Crystal & Symmetry & Case & Method & Remark & Result \\
\hline
NbS2I2 & C2/m & - & r²SCAN+rVV10 & - & exfoliation energy 13.4 meV Å⁻²; exfoliation energy 56 meV atom⁻¹; monolayer ionization energy 5.75 eV \\
BeGa2GeN4 & I-4 & temperature: 300 & Boltzmann equation in PET-MAD, on a structure that the potential relaxed and DFT didn't & - & off-diagonal share of the lattice thermal conductivity at room temperature in an MLIP-based BTE calculation 0.14 %; four-phonon scattering rate normalized to the total rate for heat-carrying phonons at room temperature (BTE with MLP force constants) 1.8 %; phonon mean free path at 50% cumulative lattice thermal conductivity at room temperature (BTE, machine-learning potential) 221.3 nm; aa component of the lattice thermal conductivity tensor at room temperature (phonon Boltzmann equation, ML interatomic potential) 74.48 W m⁻¹ K⁻¹; lattice contribution to the thermal conductivity along b at room temperature (Boltzmann transport, ML interatomic potential) 74.48 W m⁻¹ K⁻¹; lattice thermal conductivity κL in the c direction at room temperature from the phonon BTE with a machine learning interatomic potential 67.45 W m⁻¹ K⁻¹ \\
LiCdMoF6 & No. 163 & - & r²SCAN+U & - & electron DOS mass mde 0.38 m0; effective density of states in the conduction band at room temperature 5.8e+18 cm⁻³; separation between the lowest conduction band and the next one of the same spin 1.23 eV; energy offset to the CBM of the other spin channel 0.24 eV; mh 9.4 m0; density of states effective mass of holes 7.9 m0 \\
Pb3TeO4I2 & No. 38 & - & HSE06 & - & calculated bandgap energy 2.61 eV \\
Si & Ia-3 & - & r2SCAN & - & single-axis rms displacement u_rms (Si, 298 K) 0.081 Å \\
C16H38I2N4O2 & No. 2 & - & r²SCAN+rVV10 & - & splitting of the top two valence bands 0.15 eV \\
YbB6 & No. 221 & - & RPBE & - & magnetization M 0.00 μB/atom \\
NbS3-HP(20-3) & No. 11 & - & rev-vdW-DF2 & - & E_surf 0.31 J/m^2 \\
Rb3Au3Sb2 & No. 166 & holes & HSE06+SOC & - & 900 K Seebeck coefficient when doped to 1e+18 carriers per cubic centimeter 718 μV K⁻¹; 900 K Seebeck coefficient when doped to 1e+19 carriers per cubic centimeter 521 μV K⁻¹; 900 K Seebeck coefficient when doped to 1e+20 carriers per cubic centimeter 323 μV K⁻¹; 900 K Seebeck coefficient when doped to 1e+21 carriers per cubic centimeter 134 μV K⁻¹ \\
C14H13PS & No. 4 & - & r²SCAN+rVV10 shifted to the HSE06 gap & - & long-wavelength refractive index 1.83; electronic dielectric constant 3.37; index of refraction at 589 nm 1.89; long-wavelength birefringence 0.138; birefringence at 589 nm 0.155; Abbe coefficient 23 \\
Ag12PbMg5Ge6Se24 & No. 5 & - & HSEsol & - & magnetization M 0.00 μB/atom \\
Bi2O2(SO4) & C2/c & interstitial O & HSE06 & further charges may be stable & (0/+2) level relative to the valence band maximum 0.34 eV; (0/+2) level's depth below the conduction band minimum 3.70 eV; (-2/0) level relative to the valence band maximum 1.80 eV; (-2/0) level's depth below the conduction band minimum 2.24 eV \\
Ca3PtSi3 & No. 12 & - & r2SCAN & - & real permittivity ε′ at 633 nm 9.0; imaginary part of the dielectric function at 633 nm 11 \\
Pt(111)/tetragonal GeO2(100) interface & - & - & r²SCAN+rVV10 & - & closest atomic contact across the interface 2.12 Å; interface dipole potential step ΔV -0.740 eV \\
Fm-3m Al(110) on P42/nmc Nb4O5(100) & - & - & r²SCAN+rVV10 & - & work of separation W_sep 2.81 J/m^2; closest atomic contact across the interface 1.79 Å; ΔΦ (film relative to the substrate) -0.251 eV \\
LaTi2TaO8 & No. 119 & - & HSE06 & - & calculated bandgap energy 4.03 eV \\